compound	symmetry	functional	remark	total energy with respect to the P4mm-ordered phase [meV per atom]
TaNbWMo	Imm2	TM	doubtful: it includes the strain energy of another functional's geometry	0.890